Calculated properties

## AuS₂Sr (C2/m)
r²SCAN results
unit cell volume (16 atoms): 398.1 Å³
volume per atom: 24.88 Å³

## Ge₄Ir₃PtSr₂ (P4̄m2)
r²SCAN results
unit cell volume (Z = 1): 189.3 Å³
volume per atom: 18.93 Å³

## HfMoSe₂Te₂ (P2/m)
MACE-MPA-0 (machine-learned potential) results
cell volume: 155.4 Å³
number of formula units Z: 1

## CaO
r²SCAN results
volume of the unit cell: 110.2 Å³
number of atoms in the cell: 8
volume per atom: 13.78 Å³